DFT results

LAK predicts that HfZrN2 (P4/mmm) (remark: doubtful: it includes the strain energy of another functional's geometry) has an enthalpy of mixing ΔH_mix from the Fm-3m end members ZrN and HfN of 3.955 meV/atom.